At the WC level, ordered Sn0.5Ge0.5O2 (space group I-4m2) (+2% biaxial strain in the (001) plane) shows a calculated direct band gap of 1.860 eV. At the r2SCAN+rVV10 level, V (110) bonded to LaScO3 (001) (remark: this method failed a lab check: a work of adhesion's change between two substrates) shows a work of separation W_sep of 2.52 J m-2, a work of adhesion (limited to the metal's work of cohesion) of 2.52 J m-2 and a contact angle (CA) of 98 deg. According to SG4, SrScSb (space group I4/mmm) has a volume per atom of 29.4 Å³ per atom. At the r2SCAN level, Zr4SnN3 (space group P63/mmc) shows a free-carrier plasma frequency of 4.25 eV, a root-mean-square Fermi velocity of 5.33 ×10⁵ m/s, a product of resistivity and mean free path of 15.3 ×10⁻¹⁶ Ω m², a plasma frequency along the direction where it is lowest of 3.53 eV, a maximum plasma frequency of 4.56 eV and a resistivity scaling figure of merit ρλ for the best axis of 13.1 ×10⁻¹⁶ Ω m².